compound; space group; theory; remark; result
Sc2YN3; I4/mmm; CHGNet 0.3.0 (machine-learned potential); -; conventional cell volume (Z = 2) 153.5 Å³
Cr2NaKO4; Imma; DFT-r2SCAN; -; "conventional cell volume (32 atoms) 353.3 Å³; volume per atom 11.04 Å³"
CrMoPt6; P-6m2; DFT-HSE06; doubtful; conventional cell volume (8 atoms) 120.1 Å³
AlLuLaScO6; R3; DFT (LDA); -; "conventional cell volume (hexagonal axes) 341.1 Å³; number of formula units Z 3; volume per atom 11.37 Å³"
VNaO3; Ama2; DFT-r2SCAN; -; "conventional cell volume 295.4 Å³; number of formula units Z 4; volume per atom 14.77 Å³"
Zn(H2PO4)2·2H2O; P21/c; r2SCAN+rVV10; -; conventional cell volume (Z = 2) 366.2 Å³
Rh6VTi5; Immm; DFT-PBEsol; -; "conventional cell volume 341.0 Å³; number of formula units Z 2"
AlNi6Si; P4/mmm; DFT-r2SCAN; -; "conventional cell volume 85.44 Å³; number of atoms in the cell 8; volume per atom 10.68 Å³"
Tl3UF8; I4/mmm; r2SCAN+U; -; "conventional cell volume (Z = 2) 460.3 Å³; volume per atom 19.18 Å³"
Tl2ZnSe4; P-42m; DFT-HSE06; -; conventional cell volume (7 atoms) 200.4 Å³
RuRhPtNi; Pmmm; DFT-PBE; -; "conventional cell volume 54.89 Å³; number of atoms in the cell 4"
SmKO2; R-3m; DFT-r2SCAN; -; "conventional cell volume (hexagonal axes) 205.1 Å³; number of atoms in the cell 12; volume per atom 17.09 Å³"
Li4MgN2; R-3m; DFT-PBEsol; -; conventional cell volume (hexagonal axes, Z = 3) 224.9 Å³
ZnMg2O3; C2/m; rigid-ion Morse (force field); -; "conventional cell volume 224.8 Å³; number of formula units Z 4"
Ni3Co; P4/mmm; DFT-r2SCAN; -; "conventional cell volume 42.20 Å³; number of formula units Z 1; volume per atom 10.55 Å³"
Ba4Zn2Bi3P; Cm; DFT-r2SCAN; -; "conventional cell volume 714.0 Å³; number of atoms in the cell 20"
TmMoO4F; P21/c; DFT-r2SCAN; -; "conventional cell volume 375.8 Å³; number of atoms in the cell 28"
CaC2-type LuC2; -; DFT-r2SCAN; -; "conventional cell volume (Z = 2) 76.20 Å³; volume per atom 12.70 Å³"
InRu4Lu5; P4/mmm; DFT-PBEsol; -; "conventional cell volume (10 atoms) 190.5 Å³; volume per atom 19.05 Å³"
AlGa3In2Sb6; Cm; DFT-r2SCAN; -; "conventional cell volume 743.3 Å³; number of atoms in the cell 24; volume per atom 30.97 Å³"
HgAu2GeTe4; I-42m; MACE-MPA-0 (machine-learned potential); -; "conventional cell volume 528.8 Å³; number of atoms in the cell 16"
PbSO4; Pmn21; DFT-PBEsol; -; conventional cell volume (12 atoms) 178.9 Å³
AgCsBr6; P-1; r2SCAN+rVV10; -; "conventional cell volume 259.0 Å³; number of formula units Z 1"
Hf3Y4; I4/mmm; DFT-PBEsol; -; "conventional cell volume (Z = 2) 367.1 Å³; volume per atom 26.22 Å³"